Computed values

NaHf2(AsO4)3 (space group R-3c), Al on Hf's site
functional: r²SCAN with HSE06 band edges
remark: further charges may be stable
acceptor ionization energy (0/-1): 1.68 eV
(0/-1) CTL below the CBM: 4.52 eV

orthorhombic NiSiTi (0 0 1) surface, Ti termination above Si
functional: r2SCAN
WF: 3.92 eV

orthorhombic La₂YCuTe₅ (lanthanum yttrium copper telluride) (space group Cmc2₁)
functional: r²SCAN+rVV10
44 component of the elastic stiffness tensor in Voigt notation: 25.2 GPa
55 component of the elastic stiffness tensor in Voigt notation: 41.4 GPa
66 component of the elastic stiffness tensor in Voigt notation: 29.0 GPa

hexagonal Nb₂Co₁₂P₇ (niobium cobalt phosphide) (space group P-6)
functional: r2SCAN
saturation magnetization: 0.49 T
spin polarization at EF: 3 %

monoclinic CdHgSSe (2 2 1) surface (space group Cc)
functional: r2SCAN
γ_surf: 0.31 J/m^2

orthorhombic Br₂FeO₂Sc (space group Pmm2)
functional: r²SCAN+U+rVV10
hole density-of-states effective mass: 6.7 m₀
effective density of states for holes at T = 300 K: 4.4e+20 cm^-3
spacing between the uppermost valence band and the next one of like spin: 0.00 eV

rhombohedral K₄Rh₃IrO₈ (potassium rhodium iridium oxide) (space group R-3m)
functional: r2SCAN
electron occupation of the 2p subshell per oxygen atom: 4.9
O 2p-band center vs. VBM (occupied states): -4.43 eV

triclinic GaI₆O₁₈Rb₃ (space group P-1)
functional: r2SCAN
electron occupation of the 5p subshell per iodine atom: 2.2
I 5p-band center vs. VBM (occupied states): -5.20 eV
electron occupation of the 2p subshell per oxygen atom: 5.0
O 2p-band center vs. VBM (occupied states): -2.48 eV

monoclinic KLiNbBr₆ (potassium lithium niobium bromide) (space group C2/c)
functional: r²SCAN+rVV10
calculated bandgap: 0.39 eV

monoclinic Ga₂Ge₂O₈Sr (space group P2₁/c), F_O, site 4e at 0.42 0.2 0.58, in the growth that favours it most
functional: r²SCAN with HSE06 band edges
energy of formation for net charge +1 with the electron chemical potential at the VBM: -1.93 eV
energy of formation for net charge -1 with the electron chemical potential at the VBM: 6.07 eV

tetragonal CaBiFe₂O₆ (calcium bismuth iron oxide) (space group I4mm)
functional: r²SCAN+U
plasma frequency ωp: 1.89 eV
Fermi velocity vF (rms): 4.83 ×10⁵ m/s
λ × ρ0: 70.8 ×10⁻¹⁶ Ω m²
lowest free-carrier plasma energy: 0.57 eV
plasma frequency along the direction where it is highest: 3.18 eV
product of bulk resistivity and mean free path (ρ0λ) along the optimal axis: 25.8 ×10⁻¹⁶ Ω m²

orthorhombic SrSnO₃ (001) covered by hexagonal PtSb (10-10)
functional: r²SCAN+rVV10
remark: this method failed a lab check: work of separation
work of separation: 0.77 J/m^2